DFT results

CsPbBr3 (I4/mcm) / PBE / unit cell volume (20 atoms): 839.7 Å³
La4CuGaAs2F2 (P63/mmc) / r²SCAN / volume of the unit cell (Z = 2): 472.4 Å³ / volume per atom: 23.62 Å³
trigonal InGaN₂ (No. 156) / PBEsol / volume of the conventional unit cell: 53.59 Å³ / number of formula units Z: 1
Cu6OF11 (P1) / r²SCAN / cell volume: 200.9 Å³ / number of atoms in the cell: 18
orthorhombic MoW₄Ta₃ (No. 25) / OFR2 / unit-cell volume (Z = 1): 133.5 Å³
tetragonal Ni₃TcCe₂Si₄ (No. 115) / r²SCAN / volume of the unit cell (Z = 1): 157.7 Å³
orthorhombic W₃NbSe₈ (No. 25) / optPBE-vdW / unit cell volume (12 atoms): 264.3 Å³
triclinic Sb₄Te₄SeS₃ (No. 1) / HSE06 (remark: doubtful: the cells may differ in a second way, such as a distortion that only some of them made, so their differences needn't come from the stated change) / volume of the conventional unit cell: 385.2 Å³ / number of atoms in the cell: 12
orthorhombic CuYBaSe₃ (No. 63) / PBE / cell volume V: 628.6 Å³ / number of atoms in the cell: 24 / volume per atom: 26.19 Å³
monoclinic Zn₃Au₉Na (No. 12) / r²SCAN / unit cell volume (26 atoms): 460.2 Å³
thortveitite-type In₂Si₂O₇ / LDA / volume of the conventional unit cell: 258.3 Å³ / number of formula units Z: 2
Li4SiO4 (Cmcm) / rigid-ion Morse (force field) / unit cell volume (36 atoms): 332.3 Å³